crystal & symmetry & functional & absorption cross section per unit volume of a small sphere in water from 400 to 700 nm [μm²/μm³] & absorption cross section per unit volume of a small sphere in water from 700 to 1350 nm [μm²/μm³] \\
\hline
hexagonal Sr$_2$IrAl$_3$ & P6$_3$/mmc & r2SCAN & 17 & 6.6 \\
monoclinic Ba$_3$Ge$_2$Bi$_3$ & C2/m & r2SCAN+rVV10 & 17 & 8.8 \\
In3Te & P63/mmc & r2SCAN+rVV10 & 9.6 & 3.5 \\
monoclinic La$_3$Ni$_3$In$_8$ & C2/m & r2SCAN & 14 & 4.8 \\